DFT results

C on O's site in Ge(SO3)2 (P21/c) (site 4e at 0.28 0.17 0.97, in the growth that favours it most) was studied in r2SCAN with HSE06 band edges, where its formation energy (charge +1, Fermi level at VBM) equals 2.73 eV, its formation energy (charge 0, Fermi level at VBM) equals 5.26 eV, its formation energy (charge -1, Fermi level at VBM) equals 9.24 eV and its formation energy (charge -2, Fermi level at VBM) equals 13.65 eV. A N-on-O substitution in eulytine-type bismuth germanate (optimal growth conditions for forming the defect) was studied in r2SCAN with HSE06 band edges, where its formation energy (charge +1, Fermi level at VBM) equals 2.43 eV, its formation energy (charge 0, Fermi level at VBM) equals 3.25 eV and its formation energy (charge -1, Fermi level at VBM) equals 4.93 eV. Within r2SCAN with HSE06 band edges, a La-on-Ca substitution in Ca<sub>3</sub>In<sub>2</sub>Si<sub>3</sub>O<sub>12</sub> garnet (optimal growth conditions for forming the defect) (remark: further charges may be stable) is found to have a formation energy (charge +1, Fermi level at VBM) of -3.08 eV and a formation energy (charge -1, Fermi level at VBM) of 7.86 eV. An Al-on-Zn substitution in 6H-zinc sulphide (2b site at fractional coordinates 1/3, 2/3, 0.17, optimal growth conditions for forming this defect) was studied in r2SCAN with HSE06 band edges, where its formation energy (charge +1, Fermi level at VBM) equals -2.02 eV, its formation energy (charge 0, Fermi level at VBM) equals 1.33 eV and its formation energy (charge -1, Fermi level at VBM) equals 5.19 eV. An Al-on-Sn substitution in stannite Cu<sub>2</sub>CdSnTe<sub>4</sub> (optimal growth conditions for forming the defect) was studied in r2SCAN+rVV10 with HSE06 band edges, where its formation energy (charge 0, Fermi level at VBM) equals 0.39 eV and its formation energy (charge -1, Fermi level at VBM) equals 0.43 eV. Er on Sb's site in SbAs3Se6 (P21/m) (in the growth that favours it most) was studied in r2SCAN+rVV10 with HSE06 band edges, where its formation energy (charge +2, Fermi level at VBM) equals 0.19 eV and its formation energy (charge 0, Fermi level at VBM) equals 0.41 eV. A S vacancy in KDyS<sub>2</sub> (R-3m) (optimal growth conditions for forming the defect) was studied in r2SCAN+rVV10 with HSE06 band edges (remark: further charges may be stable), where its formation energy (charge +2, Fermi level at VBM) equals -3.35 eV, its formation energy (charge +1, Fermi level at VBM) equals -1.55 eV and its formation energy (charge 0, Fermi level at VBM) equals 1.25 eV. Within r2SCAN+rVV10 with HSE06 band edges, F on Se's site in BaLaAgSe2S (Cmcm) (in the growth that favours it most) (remark: further charges may be stable) is found to have a formation energy (charge +1, Fermi level at VBM) of 0.51 eV, a formation energy (charge 0, Fermi level at VBM) of 2.65 eV and a formation energy (charge -1, Fermi level at VBM) of 4.76 eV.